Calculated properties

## chalcopyrite-ordered Ga<sub>2</sub>SbAs, (110)-oriented surface, Ga-terminated, with SbAs beneath, from the bulk band edges
r2SCAN+rVV10 results
surface electron affinity: 4.16 eV

## cubic Ba<sub>2</sub>MgMoO<sub>6</sub> [Fm-3m], (100)-oriented surface, MgMoO<sub>4</sub>-terminated, with O beneath, from the bulk band edges
r²SCAN results
surface electron affinity: 4.10 eV

## HfZrS<sub>6</sub>, nanosheet
LDA results
remark: doubtful
electron affinity: 5.21 eV

## diamond cubic Sn, (311)-oriented surface, 5.9 Å film, hydrogen-capped
r²SCAN results
surface electron affinity: 3.56 eV

## BiRuSbO6 [P-31c], (0001) surface, ending in half a plane of Bi over 3 O, from the bulk band edges
HSE06 results
surface electron affinity: 3.27 eV

## cubic MgHg<sub>3</sub>Se<sub>4</sub> [P-43m], (210)-oriented surface, terminated by Hg (out of MgHg), with half a plane of Se, half a plane of Hg and 2 Se beneath, from the bulk band edges
r2SCAN+rVV10 results
surface electron affinity: 5.36 eV

## tetragonal perovskite SrHfO<sub>3</sub>, (110)-oriented surface, Sr<sub>2</sub>O<sub>2</sub>-terminated, with O beneath, from the bulk band edges
r²SCAN results
surface electron affinity: -0.10 eV

## ZrOS [P213], (110) surface, ending in S over ZrOS, from the bulk band edges
HSE06 results
surface electron affinity: 3.51 eV